| formula | space group | theory | remark | net magnetic moment per formula unit [μB] |
|---|---|---|---|---|
| Fe<sub>9</sub>NiPt<sub>2</sub> | #123 | PBEsol | another spin order may be lower | 26.03 |
| W5Si3 | I4/mcm | r2SCAN | - | 0.00 |